DFT results

## CaNpO4 (C2/m)
r²SCAN+rVV10 results
phonon mean free path at 50% cumulative lattice thermal conductivity at 300 K (BTE, r2SCAN): 26.5 nm
four-phonon scattering fraction for heat-carrying modes at 300 K from the Boltzmann transport equation with r2SCAN: 3.5 %

## MnAl2O4 spinel (Fd-3m)
r²SCAN results
phonon mean free path at 50% cumulative lattice thermal conductivity at 300 K (BTE, r2SCAN): 47.4 nm
four-phonon scattering fraction for heat-carrying modes at 300 K from the Boltzmann transport equation with r2SCAN: 3.0 %